Mg1 Pd1 Zn3 [P21/m, monoclinic] | r2SCAN | Pd quadrupolar coupling constant CQ (absolute value): 32.9 MHz | highest zero-field quadrupole resonance frequency of the Pd nuclei: 9.22 MHz
Nd(OH)3 [P63/m] | the Bethe-Salpeter equation (on r2SCAN's bands) | lowest singlet exciton binding energy from the Bethe–Salpeter equation: 0.667 eV | energy separation from S1 to the first bright excitonic state: 0.000 meV | splitting between the lowest singlet and the first non-dark singlet: 0.000 meV | total oscillator strength per unit volume of the lowest-energy bright exciton: 1.24 per nm³ | oscillator strength f of the lowest-energy bright exciton, maximized over light polarization: 3.7 per nm³
Ge2 Mg3 Pd1 Sc3 [P-62m, hexagonal] | r2SCAN | reflectance (λ = 450 nm): 55 % | reflectance (λ = 550 nm): 50 % | reflectance (λ = 633 nm): 49 % | reflectance (λ = 650 nm): 50 %
C2 Ca1 O6 Sn1 [P21/c, monoclinic] | r2SCAN+rVV10 | computed direct band gap: 3.64 eV
Cu1 F6 Rh1 [P-3, trigonal] | BEEF-vdW (remark: doubtful) | magnetic moment per atom: 0.08 μ_B/atom
Ba4 Hf1 Mn3 O12 [R-3m, rhombohedral], at 300 K | r2SCAN+U | κL: 5.3 W/mK | κL (isotopically pure): 5.3 W/mK | κ_lat (grain size 100 nm): 3.7 W/mK | phonon thermal diffusivity Dph: 2.2 mm²/s | CV: 2.46 MJ/(m³ K) | heat-capacity-weighted anharmonic linewidth-to-frequency ratio in percent: 1.3
LiCaAsO4 [Cmcm] | r2SCAN | V/N: 12.6 A^3/atom
wurtzite BeTe, antimony at the tellurium position | r2SCAN with HSE06 band edges | (0/-1) defect level above the top of the valence band: 0.24 eV | (0/-1) defect level below the bottom of the conduction band: 2.68 eV
Cu1 In1 P2 Se6 [P-31c, trigonal], conduction electrons | HSE06 + SOC | maximum power factor divided by relaxation time at 300 K with a Seebeck coefficient magnitude of at least 100 μV/K: 1.9 ×10¹⁰ W/(m K² s) | maximum power factor divided by relaxation time at 600 K with a Seebeck coefficient magnitude of at least 100 μV/K: 8.2 ×10¹⁰ W/(m K² s)
B2 O6 Te1 [P21/c, monoclinic] | r2SCAN shifted to the HSE06 gap | threshold energy for direct absorption of 1 per micrometer: 5.40 eV | computed absorption threshold measured from the band-gap energy: 0.17 eV | threshold energy for direct absorption of 10 per micrometer: 5.97 eV | absorption coefficient at 589 nm from direct transitions: 0.00 per μm | ideal solar cell efficiency for a 0.5 μm thick absorber with direct absorption only: 0.0 %
AlB2-type YSi2(10-10)/cubic CdS(110) interface | r2SCAN+rVV10 | shortest film–substrate distance: 2.55 Å | potential step due to the interface dipole: -0.217 eV
F5 Mn1 Tl2 [P4/mmm, tetragonal] | r2SCAN+U shifted to the HSE06 gap | n⊥c (λ = 589 nm): 1.72 | n (E ∥ c, λ = 589 nm): 1.68
MgRh5Ga4 [P4/mmm] | r2SCAN | unscreened free-carrier plasma energy ħω_p: 4.39 eV | lowest principal unscreened plasma frequency: 3.63 eV | lowest plasmon energy: 19.19 eV | fraction of incident sunlight absorbed by an opaque specimen: 47 % | visible transmittance T_vis at a film thickness of 10 nm: 25 % | width of the hyperbolic frequency range: 0.00 eV
Mn3Cu2Mg3 [Immm] | r2SCAN | magnetic moment per atom: 1.51 μ_B/atom
B1 Ba1 Li1 S3 [P21/c, monoclinic], positive charge carriers (holes) | HSE06 + SOC | Seebeck coefficient (1e+18 cm⁻³ doping, 300 K): 547 μV/K | Seebeck coefficient (1e+19 cm⁻³ doping, 300 K): 350 μV/K | Seebeck coefficient (1e+20 cm⁻³ doping, 300 K): 165 μV/K | Seebeck coefficient (1e+21 cm⁻³ doping, 300 K): 45 μV/K
(1 1 -1) B1 Li1 O2 surface [C2/m, monoclinic] | r2SCAN | surface ionization energy: 7.51 eV
Sc3Si5(11-20)/Si(001) interface with Pt substituted for Sc, 1.12×10¹⁴ per cm² | HSE06 (remark: another sort of site lies lower; an idealized interface; the same calculation in r2SCAN failed its lab check) | total energy with the impurity replacing Si in the first atomic layer of Sc3Si5 minus that with it at the main interface site: -0.60 eV | relative total energy with the impurity replacing an interfacial Sc atom, main interface site as zero: 0.00 eV | dopant energy on the Sc sublattice deep inside Sc3Si5, relative to the primary interface site: 1.01 eV
Cr1 Na2 Te6 Ti2 [P-1, triclinic] | r2SCAN+rVV10 | magnetic moment at the Cr site: 3.13 μB | magnetic moment at the Ti site: 0.55 μB
LaNiGa2 [Cmcm] | r2SCAN | shear modulus: 34 GPa | elastic modulus (E): 91 GPa
Ga1 In6 Sn2 [P-3m1, trigonal] | r2SCAN | V/N: 26.4 A^3/atom
fcc Al(111)/monoclinic Mg3P2O8(011) interface | r2SCAN+rVV10 (remark: this method failed a lab check: work of separation) | work per unit area to separate the interface into two free surfaces: 0.472 J/m²
B1 C2 Mo1 W1 [Imm2, orthorhombic], 3 + 3 superlattice | optPBE-vdW | D(E) averaged from about 0.4 eV below to about 0.4 eV above EF: 0.477 states/eV per atom
Cu4 Y1 [I4/mmm, tetragonal] | r2SCAN | ρ × λ (worst axis): 14.9 ×10⁻¹⁶ Ω m²
F7 Ge1 In1 [P21, monoclinic] | r2SCAN | electron Fröhlich parameter αe: 3.55 | polaron binding energy for electrons: 176 meV | polaron effective mass m*p (electron): 0.98 m_0 | Fröhlich electron-phonon coupling parameter for holes: 15.6 | mean energy of the longitudinal polar phonons: 47 meV